{"formula": "CdPt₂Al", "sg": "P4/mmm, #123", "xc": "RPA@r²SCAN", "enthalpy of formation [eV atom⁻¹]": -0.8}
{"formula": "Nb3TiC2N2", "sg": "Pmm2", "xc": "mBEEF", "remark": "doubtful: it includes the strain energy of another functional's geometry", "enthalpy of formation [eV atom⁻¹]": -1.0}
{"formula": "Ag₃NbSe₂Te₂", "sg": "Cmm2, #35", "xc": "DFT (LDA)", "remark": "doubtful: it includes the strain energy of another functional's geometry", "enthalpy of formation [eV atom⁻¹]": -0.2}
{"formula": "Ge₂Zn₂SeTe₃", "sg": "P3m1, #156", "xc": "DFT (LDA)", "remark": "doubtful: it includes the strain energy of another functional's geometry", "enthalpy of formation [eV atom⁻¹]": 0.0}